Computed values

At the r2SCAN+rVV10 level, Bi3InS6 (space group P21/m) shows a net magnetisation per formula unit of 0.00 μ_B.